Calculated properties

Cl5CoKMn (C2/c) was studied in r2SCAN+U+rVV10, where its magnetization M equals 0.00 Bohr magnetons per atom. BiCrI6 (C2) was studied in r2SCAN+rVV10, where its magnetization M equals 0.38 Bohr magnetons per atom. Within LDA, Ni2PdPt (P4/mmm) (keeping the FePtNi2 lattice) is found to have a magnetization M of 0.22 Bohr magnetons per atom. ReO3-type titanium trifluoride was studied in PBEsol+U, where its magnetization M equals 0.25 Bohr magnetons per atom.